scattering in proportion to the density of states in r2SCAN with spin-orbit coupling run on HoCuPF [P4/nmm], temperature: 300, doping: 20 finished: Seebeck coefficient with 10²⁰ electrons per cm³ at 300 K, with scattering in proportion to the density of states = -28 μV/K, Seebeck coefficient with 10²⁰ holes per cm³ at 300 K, with scattering in proportion to the density of states = 39 μV/K
scattering in proportion to the density of states in r2SCAN with spin-orbit coupling run on Cs2CuSb [Cmcm], temperature: 300, doping: 20 finished: Seebeck coefficient with 10²⁰ electrons per cm³ at 300 K, with scattering in proportion to the density of states = -126 μV/K, Seebeck coefficient with 10²⁰ holes per cm³ at 300 K, with scattering in proportion to the density of states = 158 μV/K
scattering in proportion to the density of states in r2SCAN with spin-orbit coupling run on Li4CeSi2 [R-3m], temperature: 300, doping: 20 finished: Seebeck coefficient with 10²⁰ electrons per cm³ at 300 K, with scattering in proportion to the density of states = -9 μV/K, Seebeck coefficient with 10²⁰ holes per cm³ at 300 K, with scattering in proportion to the density of states = 115 μV/K